formula & space group & case & method & remark & result \\
\hline
intermetallic TbNiGa$_{4}$ & Cmcm & - & r2SCAN & - & free-carrier plasma energy without interband screening 4.78 eV; minimum unscreened ħω_p over polarizations 3.63 eV; energy of the lowest-lying plasmon 14.61 eV; localised surface plasmon Q factor (−ε$_{1}$/ε$_{2}$) for 633 nm light 0.12; opaque-surface solar absorptance α$_{sol}$ 36 %; daylight transmittance of a 10 nm film 17 % \\
C$_{15}$H$_{12}$F$_{3}$N$_{3}$ & P$\bar{1}$ & - & r2SCAN+rVV10 shifted to the HSE06 gap & - & long-wavelength limit of the optical refractive index n$_{∞}$ 1.85; ε$_{inf}$ 3.41; refractive index n (λ = 589 nm) 1.95; static electronic birefringence 0.646; birefringence value (Δn) at λ = 589 nm 0.826; direct absorption onset at α = 1 μm⁻¹ 3.17 eV \\
intermetallic TaW$_{4}$Mo & P$\bar{3}$m1 & neutral V$_{\mathrm{W}}$ (next to 3 Ta and 5 W), 36-atom simulation cell, with respect to the elemental phases & PBEsol & doubtful & formation energy E$_{f}$ 3.58 eV \\
intermetallic Cs$_{3}$RbCd$_{2}$Sn$_{2}$ & Pm & - & r2SCAN shifted to the HSE06 gap & - & long-wavelength limit of the optical refractive index n$_{∞}$ 3.16; ε$_{inf}$ 10.0; refractive index n (λ = 589 nm) 3.70; static electronic birefringence 0.641; birefringence value (Δn) at λ = 589 nm 1.507; direct absorption onset at α = 1 μm⁻¹ 0.75 eV \\
Na2InVF6 & P1 & - & r2SCAN+U & - & hole effective mass at 5° from [1$\bar{1}$1] 2.6 m0; hole effective mass at 10° from [11$\bar{1}$] 3.4 m0 \\
Al3GaO4 & P1 & +2.4% uniaxial strain along [001] & r2SCAN & - & volume 14.9 Å³/atom \\
intermetallic Nb$_{5}$Ag$_{3}$ & Cmm2 & - & PBEsol & - & E$_{form}$ 0.09 eV/atom \\
amorphous Ga0.8Ba0.2O1.4 on InAs & - & - & dielectric-dependent PBE0 & a learned potential made the glass; this method failed its lab check & calculated insulator band gap 5.283 eV \\
Sn(IO3)4 & P-1 & - & r2SCAN+rVV10 & - & bulk modulus K 42 GPa \\
Ba2TmNbO6 & Fm-3m & Mg on Tm's site & r2SCAN with HSE06 band edges & further charges may be stable & non-4f unpaired-electron count for net charge +2 1; non-4f unpaired-electron count for net charge -1 0.00 \\
Ta2V3Al & R-3m & - & r2SCAN & - & absorption cross section per unit volume of a small sphere in water from 400 to 700 nm 12 μm²/μm³; absorption cross section per unit volume of a small sphere in water from 700 to 1350 nm 4.4 μm²/μm³ \\
holmium magnesium germanide (HoMgGe) & P$\bar{6}$2m & - & r2SCAN & - & bulk modulus K 72 GPa \\
orthorhombic NiGe (001) on face-centered cubic Pd (100) & - & - & r2SCAN+rVV10 & - & work of separation per unit area 3.95 J/m²; minimum distance across the interface d$_{min}$ 2.33 Å; junction contact potential -0.57 eV \\
Ge2OF5 & C2/m & - & r2SCAN shifted to the HSE06 gap & - & n(589 nm) for E ⊥ bc 1.65; refractive index n$_{b}$ at 589 nm 1.68; refractive index n$_{c}$ at 589 nm 1.68 \\
molybdenum zinc nitride (Mo$_{2}$ZnN) & P6$_{3}$/mmc & (10$\bar{1}$0) surface plane & PBEsol & - & vacuum work function 4.95 eV \\
gallium phosphide & - & (Mg$_{\mathrm{Ga}}$–Mg$_{\mathrm{Ga}}$) defect complex & HSE06 & shallow levels aren't counted & maximum stable defect charge q -1 e; most negative stable charge state -2 e \\
Ge$_{2}$SeS$_{3}$ & Cm & - & HSE06 & - & ε$_{inf}$ 4.57; optical refractive index 2.14; birefringence Δn 0.508; optical reflectivity at photon energies below E$_{g}$ 0.131; electronic contribution to the polarizability 20.8 Å³ per formula unit \\
CuHg2BS4 & I-4 & - & PBEsol & - & volume 18.8 Å³/atom \\
intermetallic LaZr$_{2}$Pd$_{2}$ & I4/mmm & - & BEEF-vdW & - & volume 24.2 Å³/atom \\
BL TaTe$_{2}$ & - & - & r2SCAN+rVV10 & this method failed a lab check: work of separation & separation energy per unit area 0.451 J/m² \\
LaTlTeSe & F$\bar{4}$3m & (100) surface plane & r2SCAN+rVV10 & - & E$_{vac}$ − E$_{VBM}$ 4.54 eV \\
europium ruthenium phosphide (EuRu$_{2}$P$_{2}$) & I4/mmm & - & r2SCAN & - & electron occupation of the 5d subshell per europium atom 1.6; electron occupation of the 4f subshell per europium atom 6.8; Eu 4f-band center vs. E$_{F}$ (occupied states) -0.46 eV; electron occupation of the 4d subshell per ruthenium atom 7.4; Ru 4d-band center vs. E$_{F}$ (occupied states) -3.15 eV; electron occupation of the 3p subshell per phosphorus atom 3.3 \\
cesium magnesium zinc selenide (Cs$_{2}$MgZn$_{2}$Se$_{4}$) & C2/m & - & r2SCAN+rVV10 & - & E$_{hull}$ 29 meV per atom; cohesive energy per atom 3.17 eV/atom; D$_{calc}$ 4.93 g/cc \\
rubidium chromium fluoride (Rb$_{2}$CrF$_{5}$) & Pnma & - & r2SCAN+U & - & u$_{rms}$(F) along a at 298 K 0.135 Å; rms vibrational amplitude of F in the b direction at 298 K 0.122 Å; rms thermal displacement of F atoms parallel to c at 298 K 0.133 Å \\
ditantalum silicide & I4/mcm & Pd$_{\mathrm{Si}}$, on 1 of 8 sublattice sites & PBEsol+DMFT & - & maximum PM-phase persistent d-shell moment 0.015 μ_B; largest instantaneous d-shell moment m$_{inst}$ 0.910 μ_B \\
intermetallic Sc$_{8}$FeAl$_{2}$ & C2/m & - & r2SCAN & - & magnetisation μ$_{0M}$ 0.018 T; spin polarization at E$_{F}$ 13 % \\
intermetallic Ba$_{5}$Al$_{4}$Bi$_{5}$ & P4nc & - & r2SCAN+rVV10 & - & Ba 5d projected DOS at the Fermi level (states/eV per Ba atom) 0.25; Al 3p projected DOS at the Fermi level (states/eV per Al atom) 0.23; Bi 6s projected DOS at the Fermi level (states/eV per Bi atom) 0.012; Bi 6p projected DOS at the Fermi level (states/eV per Bi atom) 0.98 \\
intermetallic Ca$_{3}$ScIn$_{4}$ & P4/mmm & - & r2SCAN & - & interband contribution to ε$_{2}$ at 0.5 eV 51; interband contribution to ε$_{2}$ at 0.75 eV 45; interband contribution to ε$_{2}$ at 1 eV 22; interband contribution to ε$_{2}$ at 1.25 eV 19; interband contribution to ε$_{2}$ at 1.5 eV 19; interband contribution to ε$_{2}$ at 2 eV 17 \\
AlPS4 & I222 & at 300 K & r2SCAN+rVV10 & - & median speed of the phonons responsible for heat conduction along the easiest heat-flow direction 5.0 km s⁻¹; median phonon lifetime (heat-carrying modes, κ$_{max}$ direction) 3.7 ps \\
bismuth aluminum oxide (BiAlO$_{3}$) & Pcca & holes & HSE06 + spin-orbit coupling & - & absolute Seebeck coefficient S(T = 600 K) at doping level N = 1e+18 cm⁻³ 701 uV/K; absolute Seebeck coefficient S(T = 600 K) at doping level N = 1e+19 cm⁻³ 503 uV/K; absolute Seebeck coefficient S(T = 600 K) at doping level N = 1e+20 cm⁻³ 308 uV/K; absolute Seebeck coefficient S(T = 600 K) at doping level N = 1e+21 cm⁻³ 134 uV/K \\
lithium lanthanum niobium oxide (LiLa$_{2}$NbO$_{6}$) & P2$_{1}$/c & +1% (001) biaxial strain, out-of-plane dimension fixed & r2SCAN & - & total energy per atom referenced to zero strain 1.827 meV per atom; average in-plane normal stress (+ tensile, − compressive) 2.224 GPa \\
HfBaSeS$_{2}$ & P4/mmm & - & r2SCAN+rVV10 & - & Pugh's ductility index (B/G) 1.75; longitudinal sound velocity v$_{L}$ 4.84 km s⁻¹; v$_{t}$ 2.75 km s⁻¹; average sound velocity 3.06 km s⁻¹; Debye temperature θ$_{D}$ 309 K; amorphous limit of the lattice thermal conductivity 0.66 W/mK \\